DFT results

- F<sub>5</sub>GaTi in C2/c, point defect La<sub>Ti</sub>, 1 of 4 replaced: GGA-PBEsol mean distance from the doped site to its 6 nearest neighbours 2.343 Å, change in volume per atom 0.609 %